r2SCAN+rVV10 run on Na2TlCl5 in Cmcm finished: field gradient Vzz (Na) = 0.60 ×10²¹ V/m², field gradient's asymmetry (Na) = 0.40, quadrupole coupling size (Na) = 1.50 MHz, highest NQR line (Na) = 0.772 MHz, field gradient Vzz (Tl) = 28.4 ×10²¹ V/m², field gradient's asymmetry (Tl) = 0.13
r2SCAN run on orthorhombic Sc2Zn3Ga in Fmmm finished: field gradient Vzz (Ga) = 6.96 ×10²¹ V/m², field gradient's asymmetry (Ga) = 0.03, quadrupole coupling size (Ga) = 28.8 MHz, highest NQR line (Ga) = 14.4 MHz
r2SCAN+rVV10 run on Ca3GeCl8 in R-3m finished: field gradient Vzz (Ca) = 1.55 ×10²¹ V/m², field gradient's asymmetry (Ca) = 0.05, quadrupole coupling size (Ca) = 1.53 MHz, highest NQR line (Ca) = 0.327 MHz, field gradient Vzz (Ge) = 1.57 ×10²¹ V/m², field gradient's asymmetry (Ge) = 0.00
r2SCAN run on monoclinic Ti6O11(OH)2 in C2/m finished: field gradient Vzz (H) = 3.83 ×10²¹ V/m², field gradient's asymmetry (H) = 0.04, quadrupole coupling size (H) = 0.265 MHz, highest NQR line (H) = 0.201 MHz
r2SCAN+rVV10 run on trigonal CsRbNaBi in P-3m1 finished: field gradient Vzz (Bi) = -4.68 ×10²¹ V/m², field gradient's asymmetry (Bi) = 0.00, quadrupole coupling size (Bi) = 47.7 MHz, highest NQR line (Bi) = 7.96 MHz
r2SCAN run on ScRuAl in Imma finished: field gradient Vzz (Sc) = 0.57 ×10²¹ V/m², field gradient's asymmetry (Sc) = 0.66, quadrupole coupling size (Sc) = 3.04 MHz, highest NQR line (Sc) = 0.621 MHz, field gradient Vzz (Ru) = -13.8 ×10²¹ V/m², field gradient's asymmetry (Ru) = 0.36
r2SCAN run on orthorhombic Sc2HfIr3Ge3 in Amm2 finished: field gradient Vzz (Sc) = -0.93 ×10²¹ V/m², field gradient's asymmetry (Sc) = 0.36, quadrupole coupling size (Sc) = 4.93 MHz, highest NQR line (Sc) = 1.04 MHz
r2SCAN+rVV10 run on monoclinic Rb3Y2ZrS6 in C2/m finished: field gradient Vzz (Y) = 1.35 ×10²¹ V/m², field gradient's asymmetry (Y) = 0.05, field gradient Vzz (Zr) = 0.39 ×10²¹ V/m², field gradient's asymmetry (Zr) = 0.22, quadrupole coupling size (Zr) = 1.65 MHz, highest NQR line (Zr) = 0.491 MHz
r2SCAN+rVV10 run on rhombohedral BaSrAuI in R3m finished: field gradient Vzz (Ba) = -4.73 ×10²¹ V/m², field gradient's asymmetry (Ba) = 0.00, quadrupole coupling size (Ba) = 27.0 MHz, highest NQR line (Ba) = 13.5 MHz, field gradient Vzz (Sr) = -1.08 ×10²¹ V/m², field gradient's asymmetry (Sr) = 0.00
r2SCAN run on Y2AgAu3Ga4 in P-4m2 finished: field gradient Vzz (Y) = 3.75 ×10²¹ V/m², field gradient's asymmetry (Y) = 0.08, field gradient Vzz (Ag) = -1.42 ×10²¹ V/m², field gradient's asymmetry (Ag) = 0.00
r2SCAN+rVV10 run on rhombohedral K4CdCl6 in R-3c finished: field gradient Vzz (Cd) = -0.083 ×10²¹ V/m², field gradient's asymmetry (Cd) = 0.00, field gradient Vzz (Cl) = 6.03 ×10²¹ V/m², field gradient's asymmetry (Cl) = 0.22, quadrupole coupling size (Cl) = 11.9 MHz, highest NQR line (Cl) = 6.00 MHz
r2SCAN+U run on triclinic Co2Fe3P6TeO24 in P1 finished: field gradient Vzz (Te) = -6.13 ×10²¹ V/m², field gradient's asymmetry (Te) = 0.08
r2SCAN+rVV10 run on C12H11ClFeO in P21 finished: field gradient Vzz (Fe) = 10.6 ×10²¹ V/m², field gradient's asymmetry (Fe) = 0.26, field gradient Vzz (O) = -17.4 ×10²¹ V/m², field gradient's asymmetry (O) = 0.16, quadrupole coupling size (O) = 10.8 MHz, highest NQR line (O) = 3.21 MHz
r2SCAN run on orthorhombic TiFeAl in Cmcm finished: field gradient Vzz (Al) = -1.77 ×10²¹ V/m², field gradient's asymmetry (Al) = 0.31, quadrupole coupling size (Al) = 6.28 MHz, highest NQR line (Al) = 1.85 MHz
r2SCAN run on BaMg9Ga2 in I41/amd finished: field gradient Vzz (Ba) = -2.62 ×10²¹ V/m², field gradient's asymmetry (Ba) = 0.00, quadrupole coupling size (Ba) = 14.9 MHz, highest NQR line (Ba) = 7.47 MHz, field gradient Vzz (Ga) = -3.21 ×10²¹ V/m², field gradient's asymmetry (Ga) = 0.38
r2SCAN run on La2ScAlO in P4/mmm finished: field gradient Vzz (O) = -1.26 ×10²¹ V/m², field gradient's asymmetry (O) = 0.00, quadrupole coupling size (O) = 0.777 MHz, highest NQR line (O) = 0.233 MHz
r2SCAN run on monoclinic SrFeOS in P2_1/m finished: field gradient Vzz (Sr) = 6.56 ×10²¹ V/m², field gradient's asymmetry (Sr) = 0.58, quadrupole coupling size (Sr) = 48.4 MHz, highest NQR line (Sr) = 7.85 MHz, field gradient Vzz (Fe) = 12.3 ×10²¹ V/m², field gradient's asymmetry (Fe) = 0.02
r2SCAN run on tetragonal TaPd2Ag in P4/mmm finished: field gradient Vzz (Ta) = 1.35 ×10²¹ V/m², field gradient's asymmetry (Ta) = 0.00, quadrupole coupling size (Ta) = 103 MHz, highest NQR line (Ta) = 22.1 MHz, field gradient Vzz (Pd) = 0.21 ×10²¹ V/m², field gradient's asymmetry (Pd) = 0.00
r2SCAN run on orthorhombic YCo2GaC in Cmcm finished: field gradient Vzz (Ga) = 6.14 ×10²¹ V/m², field gradient's asymmetry (Ga) = 0.21, quadrupole coupling size (Ga) = 25.4 MHz, highest NQR line (Ga) = 12.8 MHz, field gradient Vzz (C) = -2.73 ×10²¹ V/m², field gradient's asymmetry (C) = 0.33
r2SCAN run on BiSnF7 in P21/c finished: field gradient Vzz (Bi) = -11.9 ×10²¹ V/m², field gradient's asymmetry (Bi) = 0.68, quadrupole coupling size (Bi) = 122 MHz, highest NQR line (Bi) = 19.5 MHz, field gradient Vzz (Sn) = -1.22 ×10²¹ V/m², field gradient's asymmetry (Sn) = 0.59
r2SCAN+U run on KCu4F8 in C2/m finished: field gradient Vzz (K) = -2.11 ×10²¹ V/m², field gradient's asymmetry (K) = 0.31, quadrupole coupling size (K) = 3.08 MHz, highest NQR line (K) = 1.56 MHz
r2SCAN run on monoclinic Pd4AuSb in C2/m finished: field gradient Vzz (Sb) = 11.6 ×10²¹ V/m², field gradient's asymmetry (Sb) = 0.51, quadrupole coupling size (Sb) = 152 MHz, highest NQR line (Sb) = 43.7 MHz
r2SCAN run on monoclinic LaNb2O6 in C2/m finished: field gradient Vzz (La) = 23.9 ×10²¹ V/m², field gradient's asymmetry (La) = 0.06, quadrupole coupling size (La) = 119 MHz, highest NQR line (La) = 25.5 MHz, field gradient Vzz (Nb) = -4.66 ×10²¹ V/m², field gradient's asymmetry (Nb) = 0.81
r2SCAN+rVV10 run on monoclinic VSbSe4 in C2/m finished: field gradient Vzz (V) = -7.16 ×10²¹ V/m², field gradient's asymmetry (V) = 0.52, quadrupole coupling size (V) = 9.01 MHz, highest NQR line (V) = 1.87 MHz, field gradient Vzz (Sb) = 2.19 ×10²¹ V/m², field gradient's asymmetry (Sb) = 0.96
r2SCAN+rVV10 run on LaAuBi2 in P4/nmm finished: field gradient Vzz (La) = -1.68 ×10²¹ V/m², field gradient's asymmetry (La) = 0.00, quadrupole coupling size (La) = 8.37 MHz, highest NQR line (La) = 1.79 MHz
r2SCAN+rVV10 run on RaLa2Br8 in C2/m finished: field gradient Vzz (Ra) = 13.6 ×10²¹ V/m², field gradient's asymmetry (Ra) = 0.51, field gradient Vzz (La) = 6.04 ×10²¹ V/m², field gradient's asymmetry (La) = 0.06, quadrupole coupling size (La) = 30.1 MHz, highest NQR line (La) = 6.45 MHz
r2SCAN+U run on tetragonal Rb3UF8 in I4/mmm finished: field gradient Vzz (F) = 6.10 ×10²¹ V/m², field gradient's asymmetry (F) = 0.13
r2SCAN+U run on tetragonal FeTaMoO6 in P4_2nm finished: field gradient Vzz (Mo) = -2.77 ×10²¹ V/m², field gradient's asymmetry (Mo) = 0.82, quadrupole coupling size (Mo) = 1.47 MHz, highest NQR line (Mo) = 0.402 MHz
r2SCAN+rVV10 run on tetragonal K2SeI2Br4 in I4/m finished: field gradient Vzz (K) = -0.43 ×10²¹ V/m², field gradient's asymmetry (K) = 0.00, quadrupole coupling size (K) = 0.630 MHz, highest NQR line (K) = 0.315 MHz, field gradient Vzz (Se) = -10.2 ×10²¹ V/m², field gradient's asymmetry (Se) = 0.00
r2SCAN run on monoclinic La4CoAu in C2/c finished: field gradient Vzz (Co) = -9.92 ×10²¹ V/m², field gradient's asymmetry (Co) = 0.28, quadrupole coupling size (Co) = 101 MHz, highest NQR line (Co) = 21.4 MHz
r2SCAN run on rhombohedral YPt8Ag3 in R3m finished: field gradient Vzz (Y) = -0.09 ×10²¹ V/m², field gradient's asymmetry (Y) = 0.00
r2SCAN+rVV10 run on triclinic BaAu2SiSe3S in P1 finished: field gradient Vzz (Ba) = -7.09 ×10²¹ V/m², field gradient's asymmetry (Ba) = 0.71, quadrupole coupling size (Ba) = 40.5 MHz, highest NQR line (Ba) = 21.9 MHz, field gradient Vzz (Si) = -0.69 ×10²¹ V/m², field gradient's asymmetry (Si) = 0.36